First-principles data

According to rev-vdW-DF2, MgSn3O4 (P4mm, #99) has a conventional cell volume (8 atoms) of 143.4 Å³.

At the r²SCAN level, DyPdTl (P-62m, #189) shows a conventional cell volume (Z = 3) of 197.3 Å³ and a volume per atom of 21.92 Å³.

According to r²SCAN, RhGa3 (P42/mnm) has a conventional cell volume of 276.5 Å³ and a number of formula units Z of 4.

According to r²SCAN, Ca2Mg2Cd (I4/mmm, #139) has a conventional cell volume of 280.6 Å³ and a number of formula units Z of 2.

At the r²SCAN level, HfRh3 (Pm-3m, #221) shows a conventional cell volume (Z = 1) of 60.04 Å³.

At the GGA-PBE level, Pd3Co5Si8 (Cm) shows a conventional cell volume (32 atoms) of 415.5 Å³.

At the GGA-PBEsol level, Sr2Au2ZnSi5 (Amm2, #38) shows a conventional cell volume (Z = 2) of 385.0 Å³.

At the LAK level, In3BN4 (P3m1, #156) shows a conventional cell volume (Z = 1) of 110.5 Å³.

According to r2SCAN0, Pb2ZnO3 (Immm, #71) has a conventional cell volume of 183.5 Å³ and a number of atoms in the cell of 12.

According to r²SCAN, rhombohedral perovskite CsGeI3 has a conventional cell volume (hexagonal axes, 15 atoms) of 668.4 Å³.

According to r²SCAN, Sc3Zr3N4 (C2/m, #12) has a conventional cell volume of 287.0 Å³ and a number of atoms in the cell of 20.

At the r²SCAN level, Mo2Ir3B5 (Imm2, #44) shows a conventional cell volume of 212.0 Å³, a number of atoms in the cell of 20 and a volume per atom of 10.60 Å³.

According to GGA-PBE, Al3PAs2 (I-4m2) has a conventional cell volume of 271.3 Å³, a number of formula units Z of 2 and a volume per atom of 22.61 Å³.

According to r2SCAN+rVV10, ZnFeSe2 (P-4m2, #115) (remark: not the ground state) has a conventional cell volume (4 atoms) of 88.77 Å³.

According to GGA-PBEsol, HfVRuNi (P4mm) has a conventional cell volume (Z = 1) of 56.96 Å³ and a volume per atom of 14.24 Å³.

At the r2SCAN+rVV10 level, Lu2O2(SeO3) (Cc, #9) shows a conventional cell volume of 405.1 Å³ and a number of formula units Z of 4.

According to DFT-LDA, Ge2N2O (Cmc21) has a conventional cell volume of 273.2 Å³ and a number of formula units Z of 4.

At the PET-OMat-S (machine-learned potential) level, WNb2Mo3 (Cmmm) shows a conventional cell volume (12 atoms) of 199.2 Å³ and a volume per atom of 16.60 Å³.

According to PET-MAD-S 1.6 (machine-learned potential), GeSi2O6 (C222, #21) has a conventional cell volume (18 atoms) of 261.4 Å³.

According to r2SCAN+rVV10, Ca2ZnN2 (I4/mmm, #139) has a conventional cell volume of 157.8 Å³, a number of formula units Z of 2 and a volume per atom of 15.78 Å³.

According to MACE-MPA-0 (machine-learned potential), L11 PtCu (R-3m, #166) has a conventional cell volume (hexagonal axes) of 83.94 Å³ and a number of formula units Z of 3.

According to GGA-PBEsol, cubic TiS2 (Fd-3m) has a conventional cell volume (Z = 16) of 890.0 Å³.

At the GFN1-xTB (tight binding) level, In6P5As (P3m1, #156) shows a conventional cell volume of 322.1 Å³, a number of formula units Z of 1 and a volume per atom of 26.84 Å³.

At the PET-MAD-S 1.6 (machine-learned potential) level, Na2ClBr (P4/mmm, #123) shows a conventional cell volume (4 atoms) of 96.88 Å³.

According to r²SCAN, ZrIr (Cmcm, #63) has a conventional cell volume of 292.6 Å³ and a number of formula units Z of 8.

At the r²SCAN level, Cs3Mg(PH2)2(PO4) (P-1, #2) shows a conventional cell volume of 678.6 Å³ and a number of formula units Z of 2.

At the r2SCAN+U level, BaAg2PuCl8 (P-1, #2) shows a conventional cell volume of 358.8 Å³, a number of formula units Z of 1 and a volume per atom of 29.90 Å³.

According to r²SCAN, PtAg2Sn4 (C2/m, #12) has a conventional cell volume of 315.8 Å³ and a number of formula units Z of 2.

According to MACE-MPA-0 (machine-learned potential), Co2Cu (P-3m1, #164) has a conventional cell volume (Z = 1) of 33.89 Å³ and a volume per atom of 11.30 Å³.

According to r²SCAN, In3GaAlP4As (Cm, #8) has a conventional cell volume of 477.8 Å³ and a number of formula units Z of 2.

At the MACE-MPA-0 (machine-learned potential) level, Pd3Se (Cmcm) shows a conventional cell volume of 265.9 Å³ and a number of formula units Z of 4.

At the r2SCAN+rVV10 level, rock-salt LaAs (Fm-3m) shows a conventional cell volume (Z = 4) of 235.5 Å³.